Calculated properties

[r2SCAN meta-GGA] LuNb₀.₂₅Ta₀.₇₅O₄ (space group C2/c), random mixed crystal: enthalpy of formation = -3.50 eV per atom
[r2SCAN meta-GGA] Ca2MgRh5Si2 (space group P4/mbm): enthalpy of formation = -0.79 eV per atom
[r2SCAN meta-GGA] Sc2TiN3 (space group I4/mmm): enthalpy of formation = -2.08 eV per atom
[r2SCAN meta-GGA] LiLuSe₂ (space group R3̄m): enthalpy of formation = -1.91 eV per atom
[AM05] HgInAt₄ (space group I4̄) (remark: doubtful: it includes the strain energy of another functional's geometry): enthalpy of formation = -0.43 eV per atom
[r2SCAN meta-GGA] ZrRhIrPt (space group Pmmm): enthalpy of formation = -0.91 eV per atom
[r²SCAN+rVV10] BaPbSnCl₆ (space group P4₂nm): enthalpy of formation = -1.79 eV per atom
[r²SCAN+D3(BJ)-ATM] V2GaN (space group P63/mmc): enthalpy of formation = -0.88 eV per atom
[r2SCAN meta-GGA] LaScZr₂P₄ (space group P2/m), 1/1 superlattice: enthalpy of formation = -1.59 eV per atom
[r2SCAN meta-GGA] tetragonal Heusler Rh₂FeSn: enthalpy of formation = -0.38 eV per atom
[r²SCAN+rVV10] Cs₃In₂P₃ (space group P2₁/m): enthalpy of formation = -0.56 eV per atom
[r2SCAN meta-GGA] Sc₂Cu₂Zn₃ (space group C2/m): enthalpy of formation = -0.32 eV per atom
[r²SCAN+rVV10] NaGaHfCl₆ (space group P3̄1c): enthalpy of formation = -1.87 eV per atom
[r2SCAN meta-GGA] TiNi5Ga2 (space group I4/mmm): enthalpy of formation = -0.40 eV per atom
[r2SCAN meta-GGA] Li₂Ca₂IrO₆ (space group C2/m): enthalpy of formation = -2.05 eV per atom
[vdW-DF3-opt1] Sc₂AgGa₃ (space group Pmm2): enthalpy of formation = -0.55 eV per atom